First-principles data

| Compound | Space group | Method | Remark | Result |
|---|---|---|---|---|
| hexagonal AlN(11-20)/cubic Pd(111) interface | - | r²SCAN+rVV10 | this method missed its lab check | film's static dielectric constant along the surface normal 7.86 |
| Cs2CaCl4 | I4/mmm, no. 139 | r²SCAN | - | net magnetization 0.0 Bohr magnetons per atom |